DFT results

| formula | symmetry | functional | calculated density [g/cm3] | formation energy with respect to competing phases [meV atom⁻¹] | cohesive energy [eV per atom] |
|---|---|---|---|---|---|
| Ba₂VCl₆ | Fm3̄m, No. 225 | PBE | 3.84 | 84 | 4.05 |
| TlYS₂ | P3̄m1, No. 164 | r2SCAN | 5.58 | 40 | 4.72 |